Simulation summary

1. intermetallic Cu₃Sn₂Bi (P6₃/mmc): MACE-MPA-0 (machine-learned potential) cell volume (Z = 2) 242.3 Å³
2. intermetallic SrIn (Pm-3m): MACE-MPA-0 (machine-learned potential) cell volume (2 atoms) 68.41 Å³
3. intermetallic Fe₅Ni₃ (Im-3m): MACE-MPA-0 (machine-learned potential) cell volume 187.6 Å³, number of formula units Z 2
4. indium monotelluride-II: PET-OMAD-S (machine-learned potential) cell volume (Z = 4) 232.3 Å³
5. Ta₂W₂CN₃ (P3m1): SCAN cell volume 83.99 Å³, number of formula units Z 1
6. In₂NSb (Pmc2₁): DFT (PBEsol) cell volume (Z = 2) 187.7 Å³, volume per atom 23.47 Å³
7. vacancy-ordered double perovskite cesium hexachlorostannate (Fm-3m): r2SCAN meta-GGA cell volume (Z = 4) 1152 Å³
8. intermetallic TaAl (P-6m2): DFT (PBE) cell volume 34.47 Å³, number of atoms in the cell 2, volume per atom 17.24 Å³